DFT results

trigonal ZrI2 (space group P31m) by r2SCAN+D3 => unit cell volume (Z = 3) 297.6 Å³
orthorhombic AlIn3Sb3As (space group Pmm2) by vdW-DF3-opt1 => volume of the unit cell 253.4 Å³, number of formula units Z 1
trigonal IrKO2 (space group P-3m1) by DFT-r2SCAN => volume of the unit cell 53.51 Å³, number of atoms in the cell 4
KCuCl2F (space group I4/mcm) by r2SCAN+U => unit cell volume 405.2 Å³, number of atoms in the cell 20
orthorhombic Be2ZnS3 (space group Fdd2) by DFT-r2SCAN => volume of the conventional unit cell (96 atoms) 1541 Å³
rhombohedral SnCdPb2S4 (space group R-3m) by r2SCAN+SOC => unit cell volume (hexagonal axes, 24 atoms) 584.6 Å³, volume per atom 24.36 Å³
tetragonal AlFeLa2O6 (space group P4/mmm) by PET-OMat-S (machine-learned potential) => unit cell volume (10 atoms) 113.3 Å³, volume per atom 11.33 Å³
triclinic Nb3TaTi2 (space group P-1) by DFT-r2SCAN => unit cell volume (12 atoms) 212.3 Å³